Calculated properties

Nb2CdCl6 [C2/m]
functional: LDA
volume of the conventional unit cell (Z = 2): 355.2 Å³
volume per atom: 19.73 Å³

Ta7Cu24PSe32 [P-43m]
functional: r2SCANh
volume of the conventional unit cell (64 atoms): 1494 Å³

Ga2Al3NPAs3 [Cm]
functional: mBEEF
volume of the conventional unit cell (Z = 2): 391.9 Å³

Sr2V3O18Se5 [Pnma]
functional: B3LYP
volume of the conventional unit cell: 1724 Å³
number of atoms in the cell: 112